DFT results

We ran r2SCAN+rVV10 on Fr2TlInBr6 (Fm-3m) and found that its E_hull is 13 meV per atom, its mass per unit volume is 5.40 g/cm^3 and its formation energy with SOC is -1.415 eV per atom. When melt-quenched amorphous Nb–Bi–Ti–O (18.3 at.% Nb, 10.6 at.% Bi, 3.2 at.% Ti and 67.9 at.% O) is calculated with r2SCAN with HSE06's shift (remark: a learned potential made the glass), the computed Tauc gap is 3.752 eV and the index of refraction at 633 nm is 2.275.